Simulation summary

HSE06 run on Sr2VN3 (C2/c), Si on N's site, site 8f at 0.22 0.34 0.37 finished: (3+/2+) thermodynamic transition level above the valence band edge = 0.87 eV, (3+/2+) thermodynamic transition level below the conduction band edge = 1.66 eV, (2+/1+) thermodynamic transition level above the valence band edge = 1.06 eV, (2+/1+) thermodynamic transition level below the conduction band edge = 1.47 eV, (1+/1-) thermodynamic transition level above the valence band edge = 1.86 eV, (1+/1-) thermodynamic transition level below the conduction band edge = 0.68 eV
r²SCAN with HSE06 band edges run on tetragonal SrSnO3 (I4/mcm), V(Sr) finished: (1-/2-) thermodynamic transition level above the valence band edge = 1.28 eV, (1-/2-) thermodynamic transition level below the conduction band edge = 2.20 eV
r²SCAN with HSE06 band edges run on MgGa2SiN4 (I-42m), P(Si) finished: (1+/0) thermodynamic transition level above the valence band edge = 4.15 eV, donor ionization energy (1+/0) = 0.05 eV
r²SCAN with HSE06 band edges run on Zn2Si2SbAs3 (C2), Al on Si's site finished: acceptor ionization energy (0/1-) = 0.02 eV, (0/1-) thermodynamic transition level below the conduction band edge = 1.36 eV
r²SCAN+rVV10 with HSE06 band edges run on 1T-PtS2, F(S) finished: (1+/0) thermodynamic transition level above the valence band edge = 0.46 eV, donor ionization energy (1+/0) = 0.76 eV, acceptor ionization energy (0/1-) = 0.86 eV, (0/1-) thermodynamic transition level below the conduction band edge = 0.37 eV
HSE06 run on Mg2Te2O7 (Cm), V(O), 4b position, fractional coordinates 0.39, 0.19, 0.68 (remark: From another starting structure this defect rearranged the whole cell, so a lower form exists, its energies are upper limits, and its levels may be wrong) finished: (2+/0) thermodynamic transition level above the valence band edge = 1.85 eV, (2+/0) thermodynamic transition level below the conduction band edge = 2.64 eV
r²SCAN with HSE06 band edges run on NdCuS2 (P21/c), S(i) (remark: further charges may be stable; 4f levels left out) finished: (0/2-) thermodynamic transition level above the valence band edge = 1.78 eV, (0/2-) thermodynamic transition level below the conduction band edge = 0.29 eV
HSE06 run on ordered In0.5Ga0.5N (Pmc21), Mg(In) finished: acceptor ionization energy (0/1-) = 0.05 eV, (0/1-) thermodynamic transition level below the conduction band edge = 1.54 eV
r²SCAN with HSE06 band edges run on rutile GeO2 (P42/mnm), Ge vacancy finished: (1+/0) thermodynamic transition level above the valence band edge = 1.13 eV, donor ionization energy (1+/0) = 2.61 eV
HSE06 run on Zr2WO4(PO4)2 (Pbcn), Cl(O), on the 8d position, fractional coordinates 0.15, 0.04, 0.93 finished: (1+/1-) thermodynamic transition level above the valence band edge = 4.15 eV, (1+/1-) thermodynamic transition level below the conduction band edge = 1.12 eV
HSE06 run on ordered In0.5Al0.5Sb (P-4m2), Si(Al) finished: (1+/0) thermodynamic transition level above the valence band edge = 1.19 eV, donor ionization energy (1+/0) = 0.07 eV
r²SCAN+rVV10 with HSE06 band edges run on Rb2GeS3 (C2/m), V(Ge) finished: (2+/1+) thermodynamic transition level above the valence band edge = 0.43 eV, (2+/1+) thermodynamic transition level below the conduction band edge = 2.96 eV, (1+/0) thermodynamic transition level above the valence band edge = 0.83 eV, donor ionization energy (1+/0) = 2.56 eV, (0/2-) thermodynamic transition level above the valence band edge = 2.74 eV, (0/2-) thermodynamic transition level below the conduction band edge = 0.66 eV
r²SCAN+rVV10 with HSE06 band edges run on Sr2GeSe4 (Ama2), Se vacancy, site 8c at 0.06 0.28 0.14 (remark: further charges may be stable) finished: (2+/1+) thermodynamic transition level above the valence band edge = 0.70 eV, (2+/1+) thermodynamic transition level below the conduction band edge = 2.00 eV, (1+/0) thermodynamic transition level above the valence band edge = 0.88 eV, donor ionization energy (1+/0) = 1.83 eV
r2SCAN run on zincblende Si0.5Ge0.5, O(i)–V(Si) pair, modeled as an ordered alloy (remark: v_Si–O_i(-1) can rearrange into a lower defect; v_Si–O_i(-2) can rearrange into a lower defect) finished: (1-/2-) thermodynamic transition level above the valence band edge = 0.69 eV
r²SCAN with HSE06 band edges run on K2NiF4-type Ca2GeO4 (I4/mmm), Ca vacancy finished: (2+/1+) thermodynamic transition level above the valence band edge = 0.34 eV, (2+/1+) thermodynamic transition level below the conduction band edge = 4.74 eV, (1-/2-) thermodynamic transition level above the valence band edge = 1.38 eV, (1-/2-) thermodynamic transition level below the conduction band edge = 3.71 eV
HSE06 run on Y(CN2)F (P21/m), N(F) finished: (1-/2-) thermodynamic transition level above the valence band edge = 2.76 eV, (1-/2-) thermodynamic transition level below the conduction band edge = 1.80 eV
r²SCAN with HSE06 band edges run on kesterite Ag2ZnGeSe4, V(Ge) (remark: further charges may be stable) finished: (2+/1+) thermodynamic transition level above the valence band edge = 0.37 eV, (2+/1+) thermodynamic transition level below the conduction band edge = 0.88 eV, (1+/0) thermodynamic transition level above the valence band edge = 0.51 eV, donor ionization energy (1+/0) = 0.75 eV, acceptor ionization energy (0/1-) = 1.04 eV, (0/1-) thermodynamic transition level below the conduction band edge = 0.22 eV
HSE06 run on MgAl2TiO6 (R3), Ti vacancy finished: (3-/4-) thermodynamic transition level above the valence band edge = 2.74 eV, (3-/4-) thermodynamic transition level below the conduction band edge = 2.50 eV
HSE06 run on cubic perovskite SrSiO3, La(Sr) finished: (1+/0) thermodynamic transition level above the valence band edge = 4.70 eV, donor ionization energy (1+/0) = 0.01 eV
PBE0 run on MgO (Fm-3m), V(O)–Ga(Mg) pair finished: (3+/2+) thermodynamic transition level above the valence band edge = 2.48 eV, (2+/1+) thermodynamic transition level above the valence band edge = 3.08 eV, (1+/0) thermodynamic transition level above the valence band edge = 5.90 eV, acceptor ionization energy (0/1-) = 6.24 eV
HSE06 run on YAlF6 (Fm-3m), O(F) finished: (1+/0) thermodynamic transition level above the valence band edge = 1.80 eV, donor ionization energy (1+/0) = 7.76 eV, acceptor ionization energy (0/1-) = 4.80 eV, (0/1-) thermodynamic transition level below the conduction band edge = 4.76 eV
HSE06 run on Ba3Ti2O7 (Fmm2), interstitial H finished: (1+/1-) thermodynamic transition level above the valence band edge = 3.37 eV, (1+/1-) thermodynamic transition level below the conduction band edge = 0.49 eV
r²SCAN with HSE06 band edges run on ordered Ba0.8Sr0.2O (I4/m), Pr(Sr) (remark: 4f levels left out) finished: (1+/0) thermodynamic transition level above the valence band edge = 3.49 eV, donor ionization energy (1+/0) = 0.00 eV
r²SCAN+rVV10 with HSE06 band edges run on GeSi2As3 (C2/m), Te(As), Wyckoff position 4i (0.04, 0, 0.33) (remark: further charges may be stable) finished: (1+/1-) thermodynamic transition level above the valence band edge = 1.18 eV, (1+/1-) thermodynamic transition level below the conduction band edge = 0.07 eV